First-principles data

When CoAl2F9 in C2/m is calculated with HSE06, the theoretical least direct gap is 3.96 eV. We ran r2SCAN+rVV10 on C9H11BrN2O4 in P21 and found that its hole mass (along a) is 8.7 m_e, its hole mass (along b) is 33 m_e and its hole mass (normal to the ab plane) is 42 m_e.